PdZnIn in Cmcm by r2SCAN → cell volume V (Z = 4) 207.0 Å³, volume per atom 17.25 Å³
Pr4Ru3Rh12Hg9B8 in Cmmm by r2SCAN → volume of the unit cell (72 atoms) 1176 Å³, volume per atom 16.34 Å³
disodium peroxide in P-62m by HSE06 → cell volume 148.2 Å³, number of formula units Z 3, volume per atom 12.35 Å³
AlB3N3P in R3m by GFN1-xTB (tight binding) → cell volume V (hexagonal axes) 211.7 Å³, number of formula units Z 3
Y2Rh3Ir3B4 in P2/m by r2SCAN → conventional cell volume (12 atoms) 158.8 Å³, volume per atom 13.23 Å³
Ge3Ir2Te3 in R-3 by r2SCAN → volume of the conventional unit cell (hexagonal axes) 2194 Å³, number of atoms in the cell 96, volume per atom 22.85 Å³
Cs4MnCl6 in Cc by r2SCAN+U+rVV10 → cell volume V (Z = 4) 1559 Å³
IrRhGa4 in P4/mmm by PBEsol → volume of the conventional unit cell 99.97 Å³, number of atoms in the cell 6, volume per atom 16.66 Å³